Calculated properties

compound & space group & case & method & result \\
\hline
CaSe2 & Pa-3 & - & r2SCAN+rVV10 shifted to the HSE06 gap & onset of direct absorption at 10 per μm 3.28 eV; direct absorption at 589 nm 0.00 per μm; efficiency of an ideal solar cell 0.5 μm thick by direct absorption 3.0 % \\
orthorhombic copper metagermanate & - & O(1s) photoemission peak, reference: IrO2, in space group 136 & DFT (r2SCAN) & binding energy from the valence band top 529.84 eV; binding energy shift -0.16 eV; initial state part of the shift -1.86 eV; screening part of the shift 1.70 eV \\